formula; space group; case; theory; Λ_median of heat-carrying phonons [nm]; thermal-conductivity-weighted median phonon group velocity [km/s]; τ_median of heat-conducting phonons [ps]
ordered Hf₀.₂₅Ti₀.₇₅O₂; P1̄; T/K = 600; r2SCAN; 4.8; 3.3; 1.4